{"formula": "ZnAu2Hf", "sg": "P4/mmm", "xc": "r2SCAN", "electronic density of states N(E_F) with SO coupling [per eV per atom]": 0.43}
{"formula": "CuScOTe", "sg": "P4/nmm", "xc": "r2SCAN", "Cu RMS displacement per axis at 0 K [angstrom]": 0.053, "Sc RMS displacement per axis at 0 K [angstrom]": 0.046, "O RMS displacement per axis at 0 K [angstrom]": 0.055, "Te RMS displacement per axis at 0 K [angstrom]": 0.040}
{"formula": "Li2C2O4", "sg": "P21/c", "xc": "r2SCAN", "largest phonon frequency in the Brillouin zone [cm⁻¹]": 1783, "maximum ω_LO(Γ) [cm⁻¹]": 1783, "mean phonon frequency [cm⁻¹]": 586, "Debye temperature Θ_D based on the mean phonon frequency ⟨ω⟩ [K]": 1125, "widest phononic band gap [cm⁻¹]": 433, "zero-point energy correction [meV per atom]": 109.1}
{"formula": "InPtF6", "sg": "C2/m", "xc": "r2SCAN+rVV10", "in-plane electron effective mass [m0]": 2.0, "electron DOS mass m_de [m0]": 4.9, "conduction-band effective DOS at 300 K [cm^-3]": 2.8e+20, "spacing of the two lowest conduction bands in the spin channel of the CBM [eV]": 0.45, "E_CBM(opposite spin) − E_CBM [eV]": 0.10, "m_h* [m0]": 8.0}
{"formula": "BaSi2", "sg": "P6/mmm", "xc": "r2SCAN", "ρ [g/cm³]": 4.25, "experiment": "BaSi2 (orthorhombic BaSi2 type, Pnma): density 3.54 g/cm³"}
{"formula": "Hf2ZrVZn2Ga2", "sg": "C222", "xc": "PET-OMat-S (machine-learned potential)", "atomic volume [Å³ per atom]": 17.3}
{"formula": "Sn3RuEu", "sg": "Pm-3n", "xc": "r2SCAN", "magnetic moment [μ_B/atom]": 1.34}
{"formula": "NaSbN2", "sg": "I-42d", "xc": "r2SCAN", "E_form [eV atom⁻¹]": 0.06}
{"formula": "Cd2Ba3Sb4", "sg": "C2/m", "case": "valence-band holes", "xc": "HSE06+SOC", "largest ratio of power factor to scattering time at 300 K [×10¹⁰ W/(m K² s)]": 3.8, "largest ratio of power factor to scattering time at 600 K [×10¹⁰ W/(m K² s)]": 9.4, "largest ratio of power factor to scattering time at 900 K [×10¹⁰ W/(m K² s)]": 11}
{"formula": "Mo2NpO6", "sg": "P42/mnm", "xc": "r2SCAN+U", "N_V (300 K) [cm^-3]": 1.3e+20, "energy offset ΔE to the next same-spin valence band [eV]": 0.00, "absolute energy difference between the majority- and minority-spin VBMs [eV]": 2.45}
{"formula": "BaLa2S4", "sg": "I-42d", "xc": "r2SCAN and r2SCAN+rVV10", "largest electro-optic tensor element r_ij [pm/V]": 1.17, "maximum n³r [pm/V]": 19.5, "max. EO figure of merit n³r/ε_r (ε_r parallel to the field) [pm/V]": 0.93}
{"formula": "As2O3", "sg": "C2", "case": "nanosheet, 3 ML", "xc": "PET-MAD-S 1.6+D3(BJ) (machine-learned potential)", "energy of cleavage [J m-2]": 0.23}